{"compound": "Ba₃PtP", "space_group": "P2₁/c", "method": "r²SCAN+rVV10", "heat of formation [eV per atom]": -0.96}
{"compound": "ScIr₂Zn", "space_group": "P4/mmm", "method": "r²SCAN", "heat of formation [eV per atom]": -0.67}
{"compound": "Ba2AcIrO6", "space_group": "C2/m", "method": "r²SCAN", "heat of formation [eV per atom]": -2.47}
{"compound": "Y₄CoSi₂", "space_group": "C2/m", "method": "r²SCAN", "heat of formation [eV per atom]": -0.56}